First-principles data

Within DFT-PBEsol, FeGaO3 (gallium iron oxide) [P63/mmc, hexagonal] is found to have a cell volume V (10 atoms) of 104.6 Å³.
HgSn2PbTe4 [Pmmm, orthorhombic] was studied in DFT-PBEsol, where its cell volume V (Z = 1) equals 245.0 Å³.
Cu5FBr4 [I4/mmm, tetragonal] was studied in DFT-PBEsol, where its cell volume V equals 356.3 Å³ and its number of formula units Z equals 2.
Within r²SCAN+U, Sn2NiBa3O9 [P-3m1, trigonal] is found to have a cell volume V of 202.7 Å³ and a number of formula units Z of 1.
Ba2OS [R-3m, rhombohedral] was studied in DFT-HSE06, where its cell volume V (hexagonal axes, 12 atoms) equals 317.0 Å³ and its volume per atom equals 26.42 Å³.
HgNa2GeS4 [Fmm2, orthorhombic] was studied in DFT-r2SCAN, where its cell volume V (32 atoms) equals 804.6 Å³.
Ga3AlP2Sb2 [P3m1] was studied in DFT-HSE06, where its cell volume V equals 195.9 Å³, its number of atoms in the cell equals 8 and its volume per atom equals 24.48 Å³.
hexagonal P4O10 [R3c] was studied in vdW-DF2, where its cell volume V (hexagonal axes) equals 1236 Å³, its number of atoms in the cell equals 84 and its volume per atom equals 14.71 Å³.